Bi2MoO6 (space group Cmce) by r2SCAN => magnitude of CQ(Mo) 7.75 MHz, position of the highest-frequency peak in the molybdenum NQR spectrum 2.31 MHz
Y5Cu2In (space group I4/mcm, no. 140) by r2SCAN => magnitude of CQ(In) 90.9 MHz, position of the highest-frequency peak in the indium NQR spectrum 15.1 MHz
LiGa(CO3)2 (space group R-3, no. 148) by r2SCAN => magnitude of CQ(O) 7.87 MHz, position of the highest-frequency peak in the oxygen NQR spectrum 2.11 MHz
BiGaAsO6 (space group P-31c) by r2SCAN => magnitude of CQ(Ga) 12.9 MHz, position of the highest-frequency peak in the gallium NQR spectrum 6.47 MHz, Vzz(As) 1.76 ×10²¹ V/m², As-site field-gradient asymmetry parameter 0.00, magnitude of CQ(As) 13.2 MHz, position of the highest-frequency peak in the arsenic NQR spectrum 6.61 MHz
SrMnPuO6 (space group P-31c, no. 163) by r2SCAN+U => magnitude of CQ(Mn) 9.42 MHz, position of the highest-frequency peak in the manganese NQR spectrum 2.67 MHz, Vzz(O) 6.66 ×10²¹ V/m², O-site field-gradient asymmetry parameter 0.93, magnitude of CQ(O) 4.12 MHz, position of the highest-frequency peak in the oxygen NQR spectrum 1.10 MHz
BaScBi (space group I4/mmm, no. 139) by r2SCAN+rVV10 => magnitude of CQ(Sc) 15.6 MHz, position of the highest-frequency peak in the scandium NQR spectrum 3.18 MHz, Vzz(Bi) 1.34 ×10²¹ V/m², Bi-site field-gradient asymmetry parameter 0.00, magnitude of CQ(Bi) 13.7 MHz, position of the highest-frequency peak in the bismuth NQR spectrum 2.29 MHz
K2MgV2O7 (space group P4_2/mnm, no. 136) by r2SCAN => magnitude of CQ(V) 4.41 MHz, position of the highest-frequency peak in the vanadium NQR spectrum 0.928 MHz
YSiBO5 (space group P3_1, no. 144) by r2SCAN => magnitude of CQ(B) 0.620 MHz, position of the highest-frequency peak in the boron NQR spectrum 0.338 MHz